Calculated properties

MACE-MPA-0 (machine-learned potential) run on SbB5N6 in P3m1 finished: cell volume V (12 atoms) = 88.12 Å³